Computed values

r²SCAN predicts that HgSc2Se4 in P-42m, no. 111 has a cell volume V (7 atoms) of 208.1 Å³ and a volume per atom of 29.73 Å³.
r²SCAN+rVV10 gives RbCdAsCl6 in P312, no. 149 a cell volume V (Z = 1) of 272.6 Å³ and a volume per atom of 30.29 Å³.
TPSS predicts that AgB in I4/mmm has a cell volume V (Z = 4) of 114.0 Å³.
r²SCAN predicts that Zn2Ta2O7 in P-1 has a cell volume V (22 atoms) of 253.4 Å³ and a volume per atom of 11.52 Å³.
PBEsol gives Y2S2Se in Immm, no. 71 a cell volume V (10 atoms) of 266.8 Å³.
B3LYP gives CsBi3Se5 in Pnma, no. 62 a cell volume V of 1287 Å³ and a number of atoms in the cell of 36.
EAM (force field) gives alpha-titanium in P63/mmc, no. 194 a cell volume V (2 atoms) of 35.74 Å³.
HSE06 predicts that WMoRu5Ir in Amm2, no. 38 has a cell volume V of 221.1 Å³ and a number of formula units Z of 2.
rVV10 predicts that Hf3TaS6TeSe in Cm, no. 8 has a cell volume V of 566.5 Å³ and a number of formula units Z of 2.
mBEEF gives SrCaZn in P4/nmm a cell volume V (Z = 2) of 219.0 Å³.
PET-OMat-S (machine-learned potential) predicts that La2AlRuO6 in P4/mmm, no. 123 has a cell volume V (Z = 1) of 118.3 Å³.
r²SCAN predicts that KTi2Si4O12 in C2/m, no. 12 has a cell volume V (Z = 2) of 474.6 Å³.
r²SCAN+D3(BJ)-ATM predicts that InAlO3 in R-3, no. 148 has a cell volume V (hexagonal axes, 30 atoms) of 313.4 Å³.
PBEsol predicts that ordered Sn0.75Si0.25C in P-43m, no. 215 has a cell volume V of 114.6 Å³ and a number of atoms in the cell of 8.
r²SCAN+rVV10 predicts that Na2ZnGeSe4 in I-4 has a cell volume V (16 atoms) of 410.1 Å³.
SG4 gives La2Y2In2O in I4/mmm, no. 139 a cell volume V (Z = 2) of 369.9 Å³.
HSE06 gives WIrGe in F-43m, no. 216 a cell volume V of 204.7 Å³ and a number of formula units Z of 4.
vdW-DF-cx predicts that ScGe2TaO8 in I-4m2, no. 119 has a cell volume V of 273.8 Å³ and a number of atoms in the cell of 24.
r²SCAN predicts that B2 LuZn has a cell volume V (Z = 1) of 41.70 Å³.
PBE predicts that NaMn3O6 in C2/m, no. 12 has a cell volume V (20 atoms) of 243.4 Å³.
vdW-DF2 gives Ir4As4Te3Se in R3 a cell volume V (hexagonal axes) of 791.9 Å³ and a number of formula units Z of 3.
PBEsol predicts that Au2ZnSnSe4 in C2, no. 5 has a cell volume V (16 atoms) of 407.2 Å³.
SOGGA predicts that Ba2IrH5 in I4mm, no. 107 has a cell volume V of 248.2 Å³, a number of formula units Z of 2 and a volume per atom of 15.51 Å³.
non-SCC DFTB (tight binding) gives β-cristobalite SiO2 in I-42d a cell volume V of 169.0 Å³ and a number of formula units Z of 4.
PET-OMAD-S+D3(BJ) (machine-learned potential) gives rhombohedral antimony(III) selenide a cell volume V (hexagonal axes) of 372.3 Å³, a number of atoms in the cell of 15 and a volume per atom of 24.82 Å³.
PBEsol predicts that GaCuS2 in P3m1, no. 156 has a cell volume V (4 atoms) of 66.64 Å³.
PBE gives CsSrSb in P4/nmm a cell volume V of 293.8 Å³ and a number of atoms in the cell of 6.
PBEsol predicts that Pb2NbO4 in I4/mmm, no. 139 has a cell volume V of 208.2 Å³ and a number of formula units Z of 2.
PBEsol predicts that WRuRhPt in Pmmm, no. 47 has a cell volume V (Z = 1) of 56.87 Å³.
r²SCAN gives ferrous sulfide (FeS) in P42/mmc, no. 131 a cell volume V (4 atoms) of 72.36 Å³.
PBEsol predicts that Cr2HfTaC2N2 in C2/m, no. 12 has a cell volume V of 316.7 Å³ and a number of atoms in the cell of 32.
r²SCAN predicts that Ti6VIr5 in Immm, no. 71 has a cell volume V (24 atoms) of 353.3 Å³ and a volume per atom of 14.72 Å³.